At the r²SCAN+rVV10 level, Pb4Ge3Si3 (space group Imm2) (on the lattice of Sn4Ge3Si3) shows a DOS near E_F (about ±0.2 eV) of 0.129 states/eV per atom.
At the OFR2 level, ε-Ti2N shows a DOS near E_F (about ±0.2 eV) of 0.477 states/eV per atom.
According to DFT-LDA, rhombohedral In5N2PAs2 (space group R3m) (+0.8% isotropic strain within the (0001) plane) has a DOS near E_F (about ±0.2 eV) of 0.090 states/eV per atom.
According to SCAN+rVV10, orthorhombic NbTe2 (space group Fmm2) has a DOS near E_F (about ±0.2 eV) of 0.886 states/eV per atom and a mean magnitude of the group velocity on the Fermi surface of 2.694 10⁵ m/s.
According to GGA-PBEsol, rhombohedral Lu2SnSe (space group R-3m) has a DOS near E_F (about ±0.2 eV) of 0.417 states/eV per atom, a mean magnitude of the group velocity on the Fermi surface of 4.462 10⁵ m/s, a modulus of rigidity (Hill average) of 24.59 GPa, a Young's modulus (Voigt–Reuss–Hill average) of 65.69 GPa, an elastic constant C11 of 82.98 GPa and an elastic constant C12 of 50.77 GPa.
At the HISS level, hexagonal CrNi5 (space group P-62m) shows a DOS near E_F (about ±0.2 eV) of 0.337 states/eV per atom, a spin polarization near E_F of -26.16 % and a largest single-site spin moment (m_max) of 3.380 μ_B.
At the GGA-PBEsol level, Co2Cu5 (space group C2/m) shows a DOS near E_F (about ±0.2 eV) of 0.666 states/eV per atom, a spin polarization near E_F of -49.48 %, a modulus of rigidity (Hill average) of 72.22 GPa, a Young's modulus (Voigt–Reuss–Hill average) of 191.5 GPa, a largest single-site spin moment (m_max) of 1.551 μ_B and a Poisson's ratio (Voigt–Reuss–Hill average) of 0.326.
According to DFT-LDA, trigonal SrCaAu2Sn2 (space group P-3m1) has a DOS near E_F (about ±0.2 eV) of 0.337 states/eV per atom.
According to GGA-PBEsol, rhombohedral BaPdNiAl (space group R3m) has a DOS near E_F (about ±0.2 eV) of 0.528 states/eV per atom, a mean magnitude of the group velocity on the Fermi surface of 4.346 10⁵ m/s, a modulus of rigidity (Hill average) of 23.63 GPa, a Young's modulus (Voigt–Reuss–Hill average) of 62.37 GPa, an elastic constant C11 of 109.6 GPa and an elastic constant C12 of 45.85 GPa.
According to DFT-LDA, rhombohedral Ag2S3 (space group R-3m) (at a pressure of 2.5 GPa) has a DOS near E_F (about ±0.2 eV) of 0.443 states/eV per atom.
According to r²SCAN, the (101) surface of tetragonal W3MoCr2 (space group P4/mmm) (d_slab = 5.8 Å) has a DOS near E_F (about ±0.2 eV) of 0.811 states/eV per atom, a spin polarization near E_F of 11.70 % and a largest single-site spin moment (m_max) of 3.495 μ_B.
According to r²SCAN, a (10-10) film of ScAuSn (roughly 8 angstroms thick, using the ordered phase's crystallographic axes, outermost gold atoms replaced by palladium) has a DOS near E_F (about ±0.2 eV) of 0.652 states/eV per atom.
According to HSE, tetragonal Nb2Pt (space group I4/mcm) (-0.8% isotropic strain within the (001) plane) has a DOS near E_F (about ±0.2 eV) of 0.664 states/eV per atom, an energy difference ΔE with respect to the unstrained lattice of 3.482 meV per atom and an average in-plane stress (tensile positive) of -3.984 GPa.
According to r²SCAN+SOC, Y2PtAu (space group Amm2) has a DOS near E_F (about ±0.2 eV) of 0.577 states/eV per atom and a mean magnitude of the group velocity on the Fermi surface of 4.329 10⁵ m/s.
According to DFT-LDA, ZrTiZnGa (space group I-4m2) has a DOS near E_F (about ±0.2 eV) of 0.753 states/eV per atom and a mean magnitude of the group velocity on the Fermi surface of 3.391 10⁵ m/s.
According to GGA-PBEsol, FeSi-type PtAl has a DOS near E_F (about ±0.2 eV) of 0.210 states/eV per atom.
At the r²SCAN level, the (11-20) surface of rhombohedral Ti2TaNbC3 (space group R3m) (d_slab = 7.7 Å) shows a DOS near E_F (about ±0.2 eV) of 0.483 states/eV per atom.
At the vdW-DF3-opt1 level, the (010) surface of orthorhombic Zr2Ta2MoC5 (space group Imm2) (d_slab = 9.0 Å) shows a DOS near E_F (about ±0.2 eV) of 0.337 states/eV per atom.
At the r²SCAN level, orthorhombic Zr2NbMn2 (space group Immm) shows a DOS near E_F (about ±0.2 eV) of 0.793 states/eV per atom, a modulus of rigidity (Hill average) of 53.40 GPa, a Young's modulus (Voigt–Reuss–Hill average) of 143.8 GPa, a Poisson's ratio (Voigt–Reuss–Hill average) of 0.346, a longitudinal acoustic velocity (polycrystalline average) of 5.530 km s⁻¹ and a transverse acoustic velocity v_T in polycrystalline form of 2.681 km s⁻¹.
At the r²SCAN+SOC level, Zr2ZnGa3 (space group R-3m) shows a DOS near E_F (about ±0.2 eV) of 0.480 states/eV per atom.
At the SCAN+rVV10 level, tetragonal Ba2InO4 (space group I4/mmm) shows a DOS near E_F (about ±0.2 eV) of 0.971 states/eV per atom.
According to GGA-PBEsol, tetragonal Zr7Mo (space group P4/mmm) has a DOS near E_F (about ±0.2 eV) of 1.551 states/eV per atom.
At the r²SCAN level, tetragonal AuPt2Zn (space group I-4m2) (-1% isotropic strain within the (001) plane) shows a DOS near E_F (about ±0.2 eV) of 0.557 states/eV per atom, a mean magnitude of the group velocity on the Fermi surface of 4.590 10⁵ m/s, an energy difference ΔE with respect to the unstrained lattice of 1.385 meV per atom and an average in-plane stress (tensile positive) of -1.430 GPa.
According to r²SCAN, rhombohedral In2Ni3As (space group R-3m) (cell parameters taken from Mg2Ni3As) has a DOS near E_F (about ±0.2 eV) of 0.442 states/eV per atom.
According to HSE12s, tetragonal Ba2PdAu3Ga4 (space group P-4m2) has a DOS near E_F (about ±0.2 eV) of 0.459 states/eV per atom.
According to rVV10+SOC, monoclinic MnFe2Ni3 (space group P2/m) has a DOS near E_F (about ±0.2 eV) of 1.037 states/eV per atom, a largest single-site spin moment (m_max) of 2.376 μ_B and a largest magnitude of the atomic orbital moment μ_L of 0.044 μ_B.
At the r²SCAN level, hexagonal BaAgSn (space group P-6m2) shows a DOS near E_F (about ±0.2 eV) of 0.485 states/eV per atom, a mean magnitude of the group velocity on the Fermi surface of 5.026 10⁵ m/s, a ħω_p (directional average) of 3.484 eV, an in-plane Drude plasma frequency of 2.885 eV, a Drude plasma energy ħω_p along the c axis of 4.446 eV and a ⟨ρλ⟩ (orientational average) of 24.91 10⁻¹⁶ Ω m².
According to DFT-LDA, tetragonal VSe4 (space group P4/mcc) has a DOS near E_F (about ±0.2 eV) of 0.334 states/eV per atom.
At the HSE level, tetragonal CaCoNiGe2 (space group P42/mmc) shows a DOS near E_F (about ±0.2 eV) of 0.377 states/eV per atom, a spin polarization near E_F of 7.80 % and a largest single-site spin moment (m_max) of 1.727 μ_B.
According to PBEsol+SOC, hexagonal TaCrGe (space group P-62m) has a DOS near E_F (about ±0.2 eV) of 0.558 states/eV per atom.
At the DFT-LDA level, a sheet of 1T-TiSSe (space group P3m1) (3 layers) (remark: doubtful: the k-mesh, or the interpolation on it, may be too coarse) shows a DOS near E_F (about ±0.2 eV) of 0.272 states/eV per atom.
At the SCAN+rVV10 level, Ta4AlGe (space group I422) shows a DOS near E_F (about ±0.2 eV) of 0.575 states/eV per atom.